Crystal; Symmetry; Theory; Result
ZnAlBiTe; Cm; PET-MAD-S 1.6+D3(BJ) (machine-learned potential); cell volume V (8 atoms) 240.8 Å³
NbSe; Pnma, no. 62; r2SCAN+rVV10; "cell volume V 689.6 Å³; number of formula units Z 16"
RbAg2TlSe2; P-3m1; PBEsol; cell volume V (Z = 1) 160.2 Å³
CsCl-type YAg; -; optB86b-vdW; cell volume V (Z = 1) 46.82 Å³
ZnCNi3; Pm-3m; r2SCAN; cell volume V (Z = 1) 52.19 Å³
K2NaSb; F-43m; HSEsol; cell volume V (Z = 4) 515.4 Å³
Ta3Nb5Au2; Amm2, no. 38; PET-OMat-S (machine-learned potential); "cell volume V 362.3 Å³; number of formula units Z 2"
LiMgPdSn; F-43m, no. 216; PBEsol; "cell volume V 265.5 Å³; number of atoms in the cell 16; volume per atom 16.59 Å³"
SiCl2; Pnma, no. 62; PET-MAD-S 1.6+D3(BJ) (machine-learned potential); cell volume V (12 atoms) 328.2 Å³
Ta4SnC2As; P-6m2, no. 187; rev-vdW-DF2; "cell volume V (8 atoms) 120.6 Å³; volume per atom 15.08 Å³"
TiWMoCo5; Amm2, no. 38; SevenNet-l3i5 (machine-learned potential); cell volume V (16 atoms) 197.7 Å³
Bi2Sb2SeTe5; Pm, no. 6; PET-MAD-S 1.6 (machine-learned potential); "cell volume V 341.6 Å³; number of formula units Z 1; volume per atom 34.16 Å³"
ordered Ta0.8Nb0.2N; P-6m2, no. 187; PET-OMat-S (machine-learned potential); "cell volume V (10 atoms) 109.8 Å³; volume per atom 10.98 Å³"
Sr3W2O9; R-3c; r2SCAN; "cell volume V (hexagonal axes) 1121 Å³; number of atoms in the cell 84"
Sb2OCl8; P-1; r2SCAN+D4; "cell volume V 609.4 Å³; number of atoms in the cell 22"
YCu2; Imma, no. 74; PBE0; "cell volume V 218.4 Å³; number of formula units Z 4; volume per atom 18.20 Å³"
Sr2SI2; R-3m; r2SCAN+D3(BJ); "cell volume V (hexagonal axes, 15 atoms) 554.0 Å³; volume per atom 36.93 Å³"
NbO2; I4_1/amd, no. 141; MACE-MPA-0 (machine-learned potential); "cell volume V 154.0 Å³; number of formula units Z 4; volume per atom 12.84 Å³"
beta-TeO3; -; r2SCAN+rVV10; "cell volume V (hexagonal axes) 272.4 Å³; number of formula units Z 6"
IrIn2; Fm-3m; r2SCAN; "cell volume V 256.4 Å³; number of atoms in the cell 12"
TiO2; P3_221, no. 154; MACE-MPA-0 (machine-learned potential); "cell volume V 177.4 Å³; number of formula units Z 3; volume per atom 19.72 Å³"
Au2CoSn; Fm-3m, no. 225; r2SCAN; cell volume V (16 atoms) 281.9 Å³
Li2GaVO4; P-1; r2SCAN+U; cell volume V (24 atoms) 214.6 Å³
Cu2MnO5; C2/m, no. 12; r2SCAN+U; cell volume V (Z = 4) 409.0 Å³